Calculated properties

Y2Ru2Si2B (space group C2/m) by r2SCAN → orbital-resolved DOS at EF for Y 4d (eV⁻¹ per Y atom) 0.53, orbital-resolved DOS at EF for Ru 4d (eV⁻¹ per Ru atom) 0.35, orbital-resolved DOS at EF for Si 3p (eV⁻¹ per Si atom) 0.14, orbital-resolved DOS at EF for B 2p (eV⁻¹ per B atom) 0.16
Sc2AgIn (space group No. 123) by r2SCAN → interband contribution to ε2 at 0.5 eV 14, interband contribution to ε2 at 0.75 eV 16, interband contribution to ε2 at 1 eV 18, interband contribution to ε2 at 1.25 eV 19, interband contribution to ε2 at 1.5 eV 16, interband contribution to ε2 at 2 eV 14
Pd2ZrAl (space group No. 123) by r2SCAN → μ_Zr 0.31 μB
RbLiWO4 (space group I-4), -2.4% uniaxial strain along [001] by HSE06+BSE → lowest direct exciton binding energy 2.705 eV, lowest bright exciton energy 4.022 eV, refractive index at 589 nm including excitonic effects 1.699
BaBeSi (space group P63/mmc) by r2SCAN → frequency increase Δω of the highest Raman mode on a linear contraction of 1% 22.7 cm-1
Ca4AuZn2 (space group No. 139) by r2SCAN → Vzz at the Ca nucleus 2.30 ×10²¹ V/m², absolute value of eQV_zz/h at the calcium nucleus 2.27 MHz, highest-frequency Ca NQR line 0.486 MHz, Vzz at the Zn nucleus -0.96 ×10²¹ V/m², quadrupole asymmetry parameter for zinc 0.93
TaV6Mo5 (space group Cmmm) by r2SCAN → tantalum 5d occupation number per atom 4.1, occupied Ta 5d band center relative to the Fermi level -1.94 eV, vanadium 3d occupation number per atom 3.9, occupied V 3d band center relative to the Fermi level -1.52 eV, molybdenum 4d occupation number per atom 5.4, occupied Mo 4d band center relative to the Fermi level -2.09 eV
ordered MoS0.5Te1.5 (space group No. 156) by PBEsol+DMFT → largest persistent d-electron local moment in the paramagnet 0.078 μB, largest unscreened (instantaneous) d-shell local moment 1.786 μB, quasiparticle mass enhancement factor m*/mb 1.120
Ag4HgGe2S7 (space group No. 9), La-for-Hg substitution by DD-RSH-CAM → ε(−1/+1) − Ev 1.92 eV, Ec − ε(−1/+1) 0.12 eV
FePdPt4P (space group No. 123) by r2SCAN → slope of ln(magnetic moment) vs. ln(volume) 0.20, bulk modulus under hydrostatic loading 229 GPa
MnGaNbO6 (space group No. 102), T = 300 K by r2SCAN+U → lattice thermal conductivity κL of an individual 100 nm crystallite along the a axis 6.1 W/(m K), lattice thermal conductivity along the b axis within a single 100 nm grain 6.1 W/(m K), c-axis κph within one 100 nm crystallite 5.8 W/(m K)
LiPuRuRh (space group No. 216), 99Ru Mössbauer spectroscopy by r2SCAN → isomer shift at Ru nuclei with respect to a metallic Ru absorber -0.43 mm/s, Ru quadrupole interaction eQV_zz 0.00 mm/s